Calculations on AlBiTi<sub>6</sub> (#38) with r²SCAN yield a calculated E<sub>g</sub> (with SOC) of 0.00 eV. With HSE06, we obtain for Cu<sub>6</sub>GeSe<sub>8</sub>W (#186) a calculated E<sub>g</sub> (with SOC) of 1.33 eV. Experiment gives Cu6GeSe8W (hexagonal) a band gap of 1.59 eV (polycrystal). Calculations on CoCuGe<sub>2</sub>Hf<sub>2</sub> (#156) with HSE06 yield a calculated E<sub>g</sub> (with SOC) of 0.00 eV. With HSE06, we obtain for Ag<sub>2</sub>InS<sub>3</sub> (#43) a calculated E<sub>g</sub> (with SOC) of 0.00 eV. With HSE06, we obtain for PtTi4S8 (C2/m) a calculated E<sub>g</sub> (with SOC) of 0.00 eV. With r²SCAN, we obtain for Al<sub>2</sub>Au<sub>2</sub>Sn (#194) a calculated E<sub>g</sub> (with SOC) of 0.00 eV. With HSE06, we obtain for a randomly substituted solid solution of AgIn<sub>0.5</sub>Al<sub>0.5</sub>O<sub>2</sub> (#166) a calculated E<sub>g</sub> (with SOC) of 2.16 eV, a calculated minimum of E<sub>c</sub>(k) − E<sub>v</sub>(k) over the k-points evaluated of 4.28 eV and a calculated band-gap bowing of 0.18 eV. Calculations on AsGe<sub>3</sub>La<sub>8</sub>Te<sub>4</sub> (#166) with r²SCAN+rVV10 yield a calculated E<sub>g</sub> (with SOC) of 0.00 eV. Calculations on Ba<sub>2</sub>InSnTe<sub>5</sub> (#36) with HSE06 yield a calculated E<sub>g</sub> (with SOC) of 0.00 eV. With r²SCAN, we obtain for Ag<sub>3</sub>Sn<sub>2</sub>Sr<sub>2</sub> (#12) a calculated E<sub>g</sub> (with SOC) of 0.00 eV. Calculations on Sc6MnBi2 (P-62m) with r²SCAN yield a calculated E<sub>g</sub> (with SOC) of 0.00 eV. With r²SCAN+rVV10, we obtain for La<sub>6</sub>P<sub>4</sub>Sn (#63) a calculated E<sub>g</sub> (with SOC) of 0.00 eV.